magnesium zinc oxide (MgZn<sub>2</sub>O<sub>3</sub>) [P6<sub>3</sub>mc, No. 186] / r²SCAN / unit cell volume (Z = 2): 141.7 Å³
MnGaGe [P4/nmm] / HSE06 / cell volume V (Z = 2): 104.1 Å³ / volume per atom: 17.36 Å³
CuBSTe [I2<sub>1</sub>2<sub>1</sub>2<sub>1</sub>, No. 24] / HSE06 / unit cell volume (Z = 4): 283.3 Å³
potassium lithium niobium oxide (KLiNb<sub>2</sub>O<sub>6</sub>) [R3m, No. 160] / r2SCAN+D3(BJ)-ATM / unit cell volume (hexagonal axes): 379.7 Å³ / number of formula units Z: 3
half-Heusler NiTiSi / PET-MAD-S 1.6 (machine-learned potential) / unit cell volume (Z = 4): 169.5 Å³
strontium oxide (SrO) [P6<sub>3</sub>/mmc, No. 194] / HSE06 / unit cell volume: 67.42 Å³ / number of atoms in the cell: 4
thallium aluminum oxide (TlAlO<sub>2</sub>) [P6<sub>3</sub>/mmc, No. 194] / LAK / unit-cell volume (8 atoms): 104.3 Å³
Zr-Sc-Co-Bi compound Zr<sub>2</sub>Sc<sub>4</sub>CoBi<sub>2</sub> [Amm2, No. 38] / MACE-MPA-0 (machine-learned potential) / cell volume V (Z = 2): 401.6 Å³
Si<sub>2</sub>COS [Cc, No. 9] / MACE-MPA-0 (machine-learned potential) / volume of the conventional unit cell (20 atoms): 318.9 Å³ / volume per atom: 15.94 Å³
zirconium titanium selenide (ZrTi<sub>3</sub>Se<sub>12</sub>) [Cm, No. 8] / HSE06+D3 / cell volume V (32 atoms): 713.1 Å³ / volume per atom: 22.28 Å³
NaMg2AlS4 [I-42m] / PBEsol / volume of the conventional unit cell (Z = 2): 358.8 Å³ / volume per atom: 22.43 Å³
tantalum silicide (TaSi<sub>2</sub>) [I4/mmm, No. 139] / SevenNet-0 (machine-learned potential) / cell volume: 90.15 Å³ / number of formula units Z: 2
sodium iron fluoride (NaFeF<sub>3</sub>) [Cmcm, No. 63] / r²SCAN / unit cell volume (20 atoms): 232.2 Å³
Mn<sub>4</sub>AsCl<sub>5</sub> [C2/m, No. 12] / r2SCAN+U+rVV10 / volume of the unit cell (Z = 2): 434.8 Å³ / volume per atom: 21.74 Å³
Hg<sub>4</sub>SeS<sub>3</sub> [P-43m, No. 215] / PET-OMat-S (machine-learned potential) / unit cell volume: 223.3 Å³ / number of atoms in the cell: 8
gadolinium palladium arsenide (Gd<sub>4</sub>PdAs<sub>4</sub>) [R3m, No. 160] / r²SCAN / unit cell volume (hexagonal axes, Z = 3): 660.7 Å³